Within r2SCAN, B2 WMo (space group Pm-3m) is found to have a unit-cell volume of 31.40 Å³, a number of formula units Z of 1 and a volume per atom of 15.70 Å³.
Zr2AlSi2 (space group Immm) was studied in PBEsol, where its unit-cell volume (10 atoms) equals 168.9 Å³.